compound; space group; method; computed least direct gap [eV]
LiCuFeO4; Imma; HSE06 hybrid DFT; 2.47